Computed values

- B₂MoO₆ (Ibam): DFT (r2SCAN) density of states effective mass for electrons 16 m_e, Nc at room temperature 1.6e+21 cm⁻³, spacing of the two lowest CBs 0.00 eV, mh 2.8 m_e, hole DOS mass mdh 4.7 m_e, effective density of states in the valence band at room temperature 2.5e+20 cm⁻³
- CoAl(110) on AgAlTe₂(103), coincidence cell 4: r2SCAN+rVV10 (remark: this method failed a lab check: work of separation) separation work 1.65 J/m2
- TiW(100) [bcc (100)] on Pm(0001): r2SCAN+rVV10 separation work 2.70 J/m2, shortest interatomic distance across the interface 2.92 Å, contact potential 0.63 eV
- InAl3Sb4 (P-43m): r2SCAN+rVV10 specific heat (300 K) 0.271 J/(g K)